[DD-RSH-CAM] rhombohedral IGZO [#160], Na incorporated on the Zn sublattice (remark: further charges may be stable): zero-phonon line (ZPL) for electron capture at q = 0 = 2.52 eV, Franck–Condon shift for electron capture at charge 0 = 1.33 eV, mean phonon energy ħω for electron capture at q = 0 = 47 meV, lower-bound estimate of the Huang–Rhys parameter S for electron trapping in charge state 0 = 28.5, classical nonradiative multiphonon (NMP) barrier for electron capture in charge state 0 = 0.27 eV, Eem (radiative e⁻ capture, initial charge 0) = 1.19 eV
[MACE-MPA-0 (machine-learned potential)] AgInSeTe [R3m]: bulk elastic modulus = 41 GPa
[r²SCAN] orthorhombic Bi2 Ti1 Zr3 [#71]: enthalpy of formation = -0.4 eV per atom
[r²SCAN] Ca3AgIn3Si2 [P-62m]: Ca-3d N(EF) per eV per Ca atom = 0.12, Ag-4d N(EF) per eV per Ag atom = 0.046, In-5s N(EF) per eV per In atom = 0.082, In-5p N(EF) per eV per In atom = 0.16, Si-3p N(EF) per eV per Si atom = 0.16